DFT results

Cu5Sn intermetallic (Cmmm, orthorhombic) / DFT-r2SCAN / Cu 3d partial density of states at the Fermi level per eV per Cu atom 0.090 / Sn 5s partial density of states at the Fermi level per eV per Sn atom 0.073 / Sn 5p partial density of states at the Fermi level per eV per Sn atom 0.48
Cu5ZnIn2 intermetallic (P4/mmm, tetragonal) / DFT-r2SCAN / Cu 3d partial density of states at the Fermi level per eV per Cu atom 0.069 / Zn 3d partial density of states at the Fermi level per eV per Zn atom 0.007 / In 5s partial density of states at the Fermi level per eV per In atom 0.061 / In 5p partial density of states at the Fermi level per eV per In atom 0.37
Sr2FeHfO6 (strontium iron hafnium oxide) (P4/mmm, tetragonal) / r2SCAN+U / Sr 4d partial density of states at the Fermi level per eV per Sr atom 0.001 / Fe 3d partial density of states at the Fermi level per eV per Fe atom 0.14 / Hf 5d partial density of states at the Fermi level per eV per Hf atom 0.012 / O 2p partial density of states at the Fermi level per eV per O atom 0.078
SrIr3Ge2 (strontium iridium germanide) (P6/mmm, hexagonal) / DFT-r2SCAN / Sr 4d partial density of states at the Fermi level per eV per Sr atom 0.17 / Ir 5d partial density of states at the Fermi level per eV per Ir atom 0.45 / Ge 4s partial density of states at the Fermi level per eV per Ge atom 0.040 / Ge 4p partial density of states at the Fermi level per eV per Ge atom 0.25
La2Au7Zn12 intermetallic (P-3, trigonal) / DFT-r2SCAN / La 5d partial density of states at the Fermi level per eV per La atom 1.09 / La 4f partial density of states at the Fermi level per eV per La atom 0.13 / Au 5d partial density of states at the Fermi level per eV per Au atom 0.063 / Zn 3d partial density of states at the Fermi level per eV per Zn atom 0.006
Y4CTe (C2/c, monoclinic) / DFT-r2SCAN / Y 4d partial density of states at the Fermi level per eV per Y atom 0.84 / C 2p partial density of states at the Fermi level per eV per C atom 0.13 / Te 5s partial density of states at the Fermi level per eV per Te atom 0.005 / Te 5p partial density of states at the Fermi level per eV per Te atom 0.064
Mn4Ir2GaSi (manganese iridium gallium silicide) (P-4m2, tetragonal) / DFT-r2SCAN / Mn 3d partial density of states at the Fermi level per eV per Mn atom 0.21 / Ir 5d partial density of states at the Fermi level per eV per Ir atom 0.20 / Ga 4s partial density of states at the Fermi level per eV per Ga atom 0.015 / Ga 4p partial density of states at the Fermi level per eV per Ga atom 0.086 / Si 3p partial density of states at the Fermi level per eV per Si atom 0.11
Pd2P (Fm-3m) / DFT-r2SCAN / Pd 4d partial density of states at the Fermi level per eV per Pd atom 0.48 / P 3p partial density of states at the Fermi level per eV per P atom 0.65
PtCuZn4 intermetallic (C2/m, monoclinic) / DFT-r2SCAN / Pt 5d partial density of states at the Fermi level per eV per Pt atom 0.21 / Cu 3d partial density of states at the Fermi level per eV per Cu atom 0.090 / Zn 3d partial density of states at the Fermi level per eV per Zn atom 0.007
Mg2Hf3Zr2 intermetallic (Cmmm, orthorhombic) / DFT-r2SCAN / Hf 5d partial density of states at the Fermi level per eV per Hf atom 0.86 / Zr 4d partial density of states at the Fermi level per eV per Zr atom 0.82
ZrW2B4 (Immm) / DFT-r2SCAN / Zr 4d partial density of states at the Fermi level per eV per Zr atom 0.39 / W 5d partial density of states at the Fermi level per eV per W atom 0.57 / B 2p partial density of states at the Fermi level per eV per B atom 0.088
Cu4Ag intermetallic (P4/nmm, tetragonal) / DFT-r2SCAN / Cu 3d partial density of states at the Fermi level per eV per Cu atom 0.096 / Ag 4d partial density of states at the Fermi level per eV per Ag atom 0.043
thulium (R-3m, rhombohedral) / DFT-r2SCAN / Tm 5d partial density of states at the Fermi level per eV per Tm atom 0.62
TiTaWRh intermetallic (P4mm, tetragonal) / DFT-r2SCAN / Ti 3d partial density of states at the Fermi level per eV per Ti atom 0.44 / Ta 5d partial density of states at the Fermi level per eV per Ta atom 0.41 / W 5d partial density of states at the Fermi level per eV per W atom 0.76 / Rh 4d partial density of states at the Fermi level per eV per Rh atom 0.44
PrCuGe2 (Cmcm) / DFT-r2SCAN / Pr 5d partial density of states at the Fermi level per eV per Pr atom 0.35 / Cu 3d partial density of states at the Fermi level per eV per Cu atom 0.061 / Ge 4s partial density of states at the Fermi level per eV per Ge atom 0.046 / Ge 4p partial density of states at the Fermi level per eV per Ge atom 0.16
Hf2TaNbC4 (P2/m) / DFT-r2SCAN / Hf 5d partial density of states at the Fermi level per eV per Hf atom 0.25 / Ta 5d partial density of states at the Fermi level per eV per Ta atom 0.47 / Nb 4d partial density of states at the Fermi level per eV per Nb atom 0.68 / C 2p partial density of states at the Fermi level per eV per C atom 0.17
NbPt2Be intermetallic (P4/mmm, tetragonal) / DFT-r2SCAN / Nb 4d partial density of states at the Fermi level per eV per Nb atom 0.82 / Pt 5d partial density of states at the Fermi level per eV per Pt atom 0.27
Ru2B3 (ruthenium boride) (P6_3/mmc, hexagonal) / DFT-r2SCAN / Ru 4d partial density of states at the Fermi level per eV per Ru atom 0.39 / B 2p partial density of states at the Fermi level per eV per B atom 0.042
YPdGe3 (P2/m) / DFT-r2SCAN / Y 4d partial density of states at the Fermi level per eV per Y atom 0.44 / Pd 4d partial density of states at the Fermi level per eV per Pd atom 0.14 / Ge 4s partial density of states at the Fermi level per eV per Ge atom 0.035 / Ge 4p partial density of states at the Fermi level per eV per Ge atom 0.18
RhIr2Ga3 intermetallic (P4/mmm, tetragonal) / DFT-r2SCAN / Rh 4d partial density of states at the Fermi level per eV per Rh atom 0.56 / Ir 5d partial density of states at the Fermi level per eV per Ir atom 0.25 / Ga 4s partial density of states at the Fermi level per eV per Ga atom 0.060 / Ga 4p partial density of states at the Fermi level per eV per Ga atom 0.097
AgAu3Ga2 intermetallic (C2/c, monoclinic) / DFT-r2SCAN / Ag 4d partial density of states at the Fermi level per eV per Ag atom 0.048 / Au 5d partial density of states at the Fermi level per eV per Au atom 0.079 / Ga 4s partial density of states at the Fermi level per eV per Ga atom 0.092 / Ga 4p partial density of states at the Fermi level per eV per Ga atom 0.36
MgHfCo2 intermetallic (P4/mmm, tetragonal) / DFT-r2SCAN / Hf 5d partial density of states at the Fermi level per eV per Hf atom 0.29 / Co 3d partial density of states at the Fermi level per eV per Co atom 0.18
Hf6CuZn5 (Immm) / DFT-r2SCAN / Hf 5d partial density of states at the Fermi level per eV per Hf atom 0.89 / Cu 3d partial density of states at the Fermi level per eV per Cu atom 0.22 / Zn 3d partial density of states at the Fermi level per eV per Zn atom 0.012
Cu4AuAl intermetallic (C2/m, monoclinic) / DFT-r2SCAN / Cu 3d partial density of states at the Fermi level per eV per Cu atom 0.099 / Au 5d partial density of states at the Fermi level per eV per Au atom 0.087 / Al 3p partial density of states at the Fermi level per eV per Al atom 0.45